[r2SCAN] MgF₂ [Pa3̄, cubic]: ∂E_g/∂p = 68.2 meV/GPa, calculated volumetric deformation potential of the energy gap = -7.89 eV, calculated hydrostatic deformation potential of the lowest direct gap (dE/d ln V) = -7.89 eV, bulk modulus = 116 GPa [expt.: bulk modulus = 123 GPa (PdF2 type)]